Simulation summary

rSCAN predicts that Na2Li2SrP2 (space group R-3m) has a mean electron mass of 0.41 m_e. HISS predicts that CuAgZnSiSTe3 (space group P1) (remark: doubtful) has a mean electron mass of 0.27 m_e. DFT (r2SCAN) predicts that Li2TaNbO4 (space group P-6m2) has a mean electron mass of 3.10 m_e. r²SCAN+rVV10 gives C13H13NO3 (space group P21) a mean electron mass of 6.30 m_e. r²SCAN+D3(BJ) predicts that Sr2GaBiO6 (space group C2/m) has a mean electron mass of 0.45 m_e. DFT (PBEsol) predicts that K2CdGeSe4 (space group I-4) has a mean electron mass of 0.26 m_e. DFT (r2SCAN) gives Al2TiO5 (space group Pnnm) (at 20 GPa) a mean electron mass of 2.02 m_e. v2-sregTM predicts that In3AsS3 (space group Cm) has a mean electron mass of 0.13 m_e. MGGAC gives Sr2OTe (space group P4/nmm) (at 8 GPa) a mean electron mass of 0.34 m_e. r²SCAN+D3(BJ)+SOC predicts that NaZnP (space group P-6m2) (remark: doubtful) has a mean electron mass of 0.41 m_e. r²SCAN+rVV10 predicts that Rb3LiPa3S8 (space group R-3m) has a mean electron mass of 22.00 m_e. r²SCAN+U gives Fe3TeO8 (space group P2) a mean electron mass of 1.00 m_e.